the Bethe-Salpeter equation for an X-ray absorption spectrum (on r²SCAN's bands) predicts that CdGaAsS [R3m] has a BSE absorption cross-section at the first S K-edge peak of 0.29 Mb.